Calculations on ScFe2RuC (P4/mmm) with r2SCAN yield a unit cell volume (Z = 1) of 62.15 Å³. With HSE06, we obtain for TiAuZn2 (P4/mmm) a unit cell volume (4 atoms) of 63.30 Å³. Calculations on AlGaCaS4 (P4/nbm) with HSE06 yield a unit cell volume of 310.0 Å³ and a number of atoms in the cell of 14. Calculations on SnPbTe2 (P4/mmm) with CHGNet 0.3.0 (machine-learned potential) yield a unit cell volume of 136.7 Å³ and a number of formula units Z of 1. Calculations on K2SiGeH6 (Pm) with MACE-MPA-0+D3(BJ) (machine-learned potential) yield a unit cell volume (10 atoms) of 160.9 Å³. Calculations on SnSi5 (P3m1) with GFN1-xTB (tight binding) yield a unit cell volume of 140.4 Å³ and a number of atoms in the cell of 6. With r2SCAN+rVV10, we obtain for HfNiBaSe3 (Cmcm) a unit cell volume of 542.6 Å³, a number of atoms in the cell of 24 and a volume per atom of 22.61 Å³. With PET-MAD-S 1.6 (machine-learned potential), we obtain for TiMoN2 (P-6m2) a unit cell volume of 38.44 Å³ and a number of atoms in the cell of 4. With r2SCAN+rVV10, we obtain for La4BiTe2S (P2/m) a unit cell volume of 258.5 Å³, a number of formula units Z of 1 and a volume per atom of 32.31 Å³. Calculations on NbVP2 (P-3m1) with r2SCAN+SOC yield a unit cell volume of 58.74 Å³ and a number of atoms in the cell of 4. Calculations on Zr2Pd3Zn (P4mm) with r2SCAN yield a unit cell volume (6 atoms) of 102.8 Å³. Calculations on Au2Pt2Pd (Pmmn) with r2SCAN yield a unit cell volume of 160.9 Å³ and a number of formula units Z of 2.